Computed values

Compound & Theory & Remark & Result \\
\hline
R-3m B6O(10-11) on C2/c Li3TaO4(010) & r2SCAN+rVV10 & - & work of separation W_sep 1.80 J/m²; closest atomic contact across the interface 1.44 Å; interfacial dipole 2.07 eV \\
Fm-3m LiF(100) on Fd-3m Ge(110), fit 4 & r2SCAN+rVV10 & - & work of separation W_sep 0.207 J/m²; closest atomic contact across the interface 3.02 Å; interfacial dipole -0.243 eV \\
I4/mmm NbGa3(112) on P42/nmc ZrO2(001) & r2SCAN+rVV10 & this method failed a lab check: work of separation & work of separation W_sep 1.39 J/m² \\
film of Ir(111) on BaGeF6(11-20) & r2SCAN+rVV10 & this method failed a lab check: work of separation & work of separation W_sep 0.47 J/m² \\
film of CuAl(001) on V(100) & r2SCAN+rVV10 & - & work of separation W_sep 3.72 J/m²; closest atomic contact across the interface 2.44 Å; ΔΦ (CuAl relative to V) 0.61 eV \\
Mo(110)/rock salt-structured TiN(001) & r2SCAN+rVV10 & - & work of separation W_sep 2.71 J/m²; adhesion energy Wad (capped at twice the metal's surface energy) 2.71 J/m²; wetting angle 101 deg; interfacial spacing d 2.31 Å \\
film of V2AlC(0001) on LaSF(001) & r2SCAN+rVV10 & this method failed a lab check: work of separation & work of separation W_sep 2.53 J/m² \\
bilayer CrI3 & r2SCAN+rVV10 & - & ideal work of separation 0.213 J/m²; shear stiffness per unit area 9.7 GPa/nm; van der Waals gap (nucleus to nucleus) 3.527 Å \\
Pmc21 ScAlN2(010) [wurtzite (10-10)] on P42/mnm MnF2(100) & r2SCAN+rVV10 & - & work of separation W_sep 2.57 J/m²; closest atomic contact across the interface 2.07 Å; interfacial dipole -2.32 eV \\
Fm-3m K2S(110) on P3121 AlAsO4(01-12), fit 2 & r2SCAN+rVV10 & - & work of separation W_sep 1.12 J/m²; closest atomic contact across the interface 2.18 Å; interfacial dipole -3.94 eV \\
film of V5Si3(110) on orthorhombic BaTiO3(010) & r2SCAN+rVV10 & this method failed a lab check: work of separation & work of separation W_sep 2.28 J/m² \\
film of GaP(110) on TbNiSb(110) & r2SCAN+rVV10 & - & work of separation W_sep 1.48 J/m²; closest atomic contact across the interface 2.30 Å; interfacial dipole 1.15 eV \\
film of CaS(100) on CuScO2(11-20) & r2SCAN+rVV10 & - & work of separation W_sep 1.12 J/m²; closest atomic contact across the interface 2.50 Å; interfacial dipole 0.637 eV \\
film of InAs(110) on CdZnTe2(100) [zincblende (110)], fit 2 & r2SCAN+rVV10 & - & ideal work of separation 1.04 J/m²; minimum atom–atom separation across the interface 2.44 Å; interfacial dipole -0.11 eV \\
P2/c ScTaO4(110) on F-43m InP(110) & r2SCAN+rVV10 & - & work of separation W_sep 0.488 J/m²; closest atomic contact across the interface 2.23 Å; interfacial dipole -0.291 eV \\
P63mc ZnO(10-10) on Pcca BiGaO3(010), fit 3 & r2SCAN+rVV10 & - & work of separation W_sep 0.658 J/m²; closest atomic contact across the interface 2.00 Å; interfacial dipole 1.24 eV \\